DFT results

crystal  space group  case  expt.  method  electronic specific heat coefficient [mJ/(mol K²)]
Al2Ru3Ta  P4/mmm  -  -  PBEsol+DMFT  4.458
Ti2Cu3Al  Cmmm  (010) surface, 12.7 Å film  -  PBEsol+DMFT  25.446
Ni3Rh2  -  (0001)-oriented film, approx. thickness: 10 Å, orientation: {111} (parent cubic basis), substitution: Cu for outermost Ni  -  PBEsol+DMFT  30.180
Ta2VN3  R32  -  -  PBEsol+DMFT  0.630
HfFeIrGa  F-43m  (110) surface, 8.7 Å film  -  PBEsol+DMFT  38.452
MgPd2Y3  P4/mmm  -  -  PBEsol+DMFT  10.188
CoMn4Ta5  P4/mmm  -  -  PBEsol+DMFT  32.59
Ba2CoAuN  P4/mmm  at 4.5 GPa  -  PBEsol+DMFT  10.055
MoSi2  Pnma  -  MoSi2 (I4/mmm): Sommerfeld coefficient 0.57 mJ/(mol K²) (low-temperature specific heat)  PBEsol+DMFT  0.738
AlGaNbTi  Pmmm  -  -  PBEsol+DMFT  6.576
NiVGe  P21/m  -  -  PBEsol+DMFT  5.145
In2TiZr3C2  P3m1  -  -  PBEsol+DMFT  5.384